## perite (BiPbO2Cl)
r²SCAN+rVV10 results
total magnetic moment per atom: 0.0 μB per atom

## cubic aluminum phosphide, +1% biaxial strain in the (001) plane
GGA-PBE results
remark: doubtful: the result may have an error that comes from the set-up or the analysis
me*: 0.35 m_0